First-principles data

[r2SCAN+U+rVV10] NiO8S2 (C2/m): C11 = 18.6 GPa, C12 = 14.6 GPa, C13 = 4.8 GPa, C22 = 18.5 GPa, C23 = 7.3 GPa, C33 = 99.1 GPa
[LDA] Ba2CoLiN (P4/mmm), lattice fixed to that of Ba2CoAgN: calculated bandgap = 0.00 eV
[r2SCAN] Ca2CoGa2 (C2/m) (remark: metallic, and in good metals electrons carry most of the heat): Pugh's ductility index (B/G) = 1.56, longitudinal speed of sound = 4.43 km/s, transverse acoustic velocity = 2.60 km/s, average speed of sound = 2.89 km/s, T_Debye = 308 K, minimum lattice thermal conductivity κ_min = 0.69 W/m·K
[r2SCAN shifted to the HSE06 gap] F4Fr2Pd (P4/mmm): photon energy at which the direct absorption coefficient reaches 1 μm⁻¹ = 6.60 eV, calculated energy difference ΔE (absorption onset minus band gap) = 2.44 eV, photon energy at which the direct absorption coefficient reaches 10 μm⁻¹ = 6.78 eV, coefficient of direct absorption for 589 nm light = 0.00 per μm, ideal PCE at 0.5 μm absorber thickness (direct transitions only) = 0.0 %
[MACE-MPA-0 (machine-learned potential)] Co2GaHf2Pt2Zn (P-4m2), +0.75% uniaxial strain parallel to [110]: cell volume per atom = 15.1 Å^3/atom
[r2SCAN+U] Cu4KMgO13V3 (P2_1/m): magnitude of e²qQ/h at the Mg site = 6.21 MHz, highest-frequency Mg NQR line = 1.69 MHz
[r2SCAN] Ba2CuGa (P21/m): Ba 5p orbital occupancy per atom = 6.0, mean energy of the filled barium 5p states measured from the Fermi level = -14.23 eV, Cu 3d orbital occupancy per atom = 9.8, mean energy of the filled copper 3d states measured from the Fermi level = -2.82 eV, Ga 4s orbital occupancy per atom = 1.6, mean energy of the filled gallium 4s states measured from the Fermi level = -5.86 eV
[r2SCAN] Mn5Hg (C2/m): bulk modulus K = 79 GPa